HSE06 + spin-orbit coupling gives chalcopyrite AgGaSe2 [I-42d] an undoped electrical conductivity over relaxation time along the a axis at 900 K of 0.00071 ×10¹⁸ per Ω m s and a conductivity-to-relaxation-time ratio (undoped, c direction, 900 K) of 0.00075 ×10¹⁸ per Ω m s.

r²SCAN + spin-orbit coupling predicts that BiAsSe3 [R3m] (remark: The undoped crystal's own electrons and holes change the coefficient by 10 μV/K or more up to 10¹⁹ per cm³ at 600 K and up to 10²⁰ at 900 K, and the second set's often at heavier doping and lower temperature too. Those values, of which some even have their sign reversed, hang on the gap, and on giving electrons and holes the same relaxation time. r2SCAN usually makes a gap too narrow. HSE06 gives these bands a gap of 0.46 eV) has an undoped electrical conductivity over relaxation time along the a axis at 600 K of 0.25 ×10¹⁸ per Ω m s, an undoped electrical conductivity over relaxation time along the a axis at 900 K of 1.4 ×10¹⁸ per Ω m s, a conductivity-to-relaxation-time ratio (undoped, c direction, 300 K) of 0.0016 ×10¹⁸ per Ω m s, a conductivity-to-relaxation-time ratio (undoped, c direction, 600 K) of 0.10 ×10¹⁸ per Ω m s and a conductivity-to-relaxation-time ratio (undoped, c direction, 900 K) of 0.51 ×10¹⁸ per Ω m s.